Simulation summary

Formula	Space group	Method	Remark	Result
Sb2Te2Se	Immm	vdW-DF-cx	-	unit cell volume (10 atoms) 306.0 Å³
BiSnInAg3	R3	PBEsol	-	volume of the conventional unit cell (hexagonal axes) 392.5 Å³; number of atoms in the cell 18
ordered Si0.125Ge0.875	P-4m2	PET-OMat-S (machine-learned potential)	-	volume of the unit cell 187.3 Å³; number of atoms in the cell 8
Sn4Pd	P4/nbm	r2SCAN	-	unit-cell volume (Z = 2) 241.4 Å³; volume per atom 24.14 Å³
L1₁-ordered CuPt	-	rSCAN	-	volume of the unit cell (hexagonal axes) 82.03 Å³; number of atoms in the cell 6
AlMgCaCN	P3m1	r2SCAN	-	cell volume 65.05 Å³; number of formula units Z 1
auricupride (Cu3Au)	-	PBEsol	-	conventional cell volume (4 atoms) 51.94 Å³
chalcopyrite InAuTe2	-	r²SCAN+rVV10	-	unit-cell volume (16 atoms) 524.3 Å³; volume per atom 32.77 Å³
L12 Pd3V	-	MACE-MPA-0 (machine-learned potential)	-	volume of the unit cell (Z = 1) 59.84 Å³
CuSr2SO6	I4/m	MACE-MPA-0 (machine-learned potential)	doubtful: it relaxed to a cell whose proportions differ from the given one's by over 8%	unit cell volume 224.0 Å³; number of atoms in the cell 20
Ag2Ga2Se3Te	P3m1	LDA	-	cell volume V 180.5 Å³; number of atoms in the cell 8; volume per atom 22.57 Å³
TiPdSi	Pnma	r2SCAN	-	cell volume V (Z = 4) 176.4 Å³